Computed values

L11 PdAg (R-3m)
functional: GGA-PBEsol
cell volume (hexagonal axes, 6 atoms): 92.83 Å³

Sc5MnAl2C2 (I4/mmm)
functional: MACE-MPA-0 (machine-learned potential)
unit cell volume (Z = 2): 340.3 Å³
volume per atom: 17.02 Å³

Ni2B (Pnma)
functional: r²SCAN
volume of the conventional unit cell (Z = 4): 103.9 Å³

Zr2IrAu (P4/mmm)
functional: r²SCAN
cell volume: 74.48 Å³
number of atoms in the cell: 4

Sr3C (Cmme)
functional: N12
unit cell volume: 572.1 Å³
number of formula units Z: 4
volume per atom: 35.76 Å³

ZrMg3 (Pm-3m)
functional: PET-OMat-S (machine-learned potential)
unit cell volume: 88.96 Å³
number of formula units Z: 1

ZnIn2HfO6 (R3)
functional: MACE-MPA-0 (machine-learned potential)
unit-cell volume (hexagonal axes, 30 atoms): 376.4 Å³

AuSe2 (P2_1/m)
functional: r²SCAN
cell volume V: 288.1 Å³
number of formula units Z: 4

Fe2CoPd (P4/mmm)
functional: GGA-PBEsol
cell volume V: 48.83 Å³
number of formula units Z: 1

NiCo2Sn2 (P3m1)
functional: LDA
cell volume (Z = 1): 72.41 Å³

Nb2WMoSe8 (Imm2)
functional: PBE+D3(BJ)
volume of the conventional unit cell: 490.7 Å³
number of formula units Z: 2
volume per atom: 20.45 Å³

KH2PO4 (Cc)
functional: r2SCAN+rVV10
cell volume: 375.7 Å³
number of atoms in the cell: 32

Ca3In2Si4 (C2/m)
functional: r²SCAN
unit-cell volume: 420.1 Å³
number of formula units Z: 2

KYIn2I6 (R3)
functional: PET-OMAD-S (machine-learned potential)
unit-cell volume (hexagonal axes, 30 atoms): 1325 Å³
volume per atom: 44.18 Å³

LaCu (P6_3/mmc)
functional: HSE
conventional cell volume: 104.3 Å³
number of formula units Z: 2

ordered Mg0.8Hg0.2S0.2Se0.8 (R3m)
functional: HSE
unit cell volume (hexagonal axes, 30 atoms): 786.9 Å³
volume per atom: 26.23 Å³

BaCa2O3 (Immm)
functional: LDA
volume of the unit cell: 192.4 Å³
number of formula units Z: 2

PbCd4Te5 (Imm2)
functional: GGA-PBEsol
cell volume (Z = 2): 727.2 Å³

Ba3HfTi2O9 (Amm2)
functional: r²SCAN
unit cell volume: 407.4 Å³
number of atoms in the cell: 30

InGaAl2N4 (P3m1)
functional: GGA-PBEsol
unit cell volume: 95.18 Å³
number of formula units Z: 1
volume per atom: 11.90 Å³

MgHfO3 (P63cm)
functional: r²SCAN
volume of the conventional unit cell (Z = 6): 339.3 Å³
volume per atom: 11.31 Å³

Ge2C3 (R3m)
functional: GFN1-xTB (tight binding)
volume of the unit cell (hexagonal axes, Z = 6): 341.5 Å³
volume per atom: 11.38 Å³

NaZnAs (P-6m2)
functional: PET-MAD-S 1.6 (machine-learned potential)
unit cell volume (Z = 1): 67.36 Å³

LiGa2CrF6 (Fm-3m)
functional: r2SCAN+U
unit-cell volume: 504.8 Å³
number of atoms in the cell: 40